Computed values

Na2Te(110)/cubic LaAlO3(110) heterojunction by r²SCAN+rVV10 with HSE06 band edges -> valence-band offset (Na2Te minus LaAlO3) 1.78 eV, conduction-band offset (Na2Te minus LaAlO3) -0.37 eV
cubic TbNaFr2I6 (No. 225) by r²SCAN+rVV10 -> cell volume per atom 44.8 A^3/atom
rhombohedral W6Ti (No. 166), Ta substituting for Ti, site fraction 1/4 by optPBE-vdW -> density of states N(E) averaged over approximately EF ± 0.4 eV 0.437 states/eV per atom
tetragonal Cr3Nb2 (No. 139) by r2SCAN meta-GGA -> density of states N(E) averaged over approximately EF ± 0.2 eV 0.688 states/eV per atom
monoclinic RuAsSe (No. 4), As vacancy, at (0.35, 0.63, 0.38) on Wyckoff site 2a, growth optimized to form this defect by r²SCAN with HSE06 band edges -> E_f(q = 0, EF = E_VBM) 2.56 eV, E_f(q = -1, EF = E_VBM) 3.47 eV
cubic Sn3Li4O8 (No. 213) by DD-RSH-CAM with spin-orbit coupling -> theoretical band-gap energy 6.38 eV
tetragonal Zn5Pd4Rh (No. 123), (101) surface plane, d_slab = 5.9 Å by HISS -> theoretical band-gap energy 0.00 eV
tetragonal LaCaSe2 (No. 123) by r2SCAN meta-GGA -> cell volume per atom 27.5 A^3/atom
Ca4Si2O7F2 (P21/c), F vacancy, site 4e at 0.43 0.51 0.6 by r²SCAN with HSE06 band edges (remark: further charges may be stable) -> zero-phonon line for hole capture in charge state 0 4.63 eV, reorganisation energy λ for hole capture by a centre of charge 0 1.43 eV, mean phonon energy Eph for capture of a hole by the 0 charge state 47 meV, S (Huang–Rhys, lower bound) for h⁺ capture at q = 0 30.7, classical nonradiative hole-trapping barrier (defect charge 0 before capture) 1.78 eV, vertical emission energy for radiative hole capture by the 0 state 3.20 eV
monoclinic AuCuSe3S (No. 11) by r2SCAN meta-GGA -> cell volume per atom 21.9 A^3/atom
trigonal W2HfO8 (No. 164), nanosheet, 2-layer by r²SCAN+D3(BJ) -> cleavage energy 0.56 J m-2
LuY3O6 (C2), Cl on O's site, site 4c at 0.14 0.38 0.26 by HSE06 hybrid DFT (remark: further charges may be stable) -> (+1/0) defect level above the top of the valence band 4.90 eV, (+1/0) defect level below the bottom of the conduction band 0.69 eV
orthorhombic Cu2AgTi (No. 25) by r2SCAN meta-GGA -> density of states N(E) averaged over approximately EF ± 0.2 eV 0.468 states/eV per atom
Ta0.25Cr0.75 (Im-3m), random alloy by r2SCAN meta-GGA -> enthalpy of formation 0.16 eV per atom
triclinic C6H8N12Zn (No. 2) by r²SCAN+rVV10 -> rigidity modulus 6.8 GPa, Young's modulus E 17.9 GPa, Poisson's ratio 0.33, density 1.90 g/cc, bulk modulus (K) 16.4 GPa, universal elastic anisotropy (AU) 1.7
C7H14ClNO6 (P-1) by r²SCAN+rVV10 -> stiffness matrix element C45 1.0 GPa, stiffness matrix element C46 -1.3 GPa, stiffness matrix element C56 0.2 GPa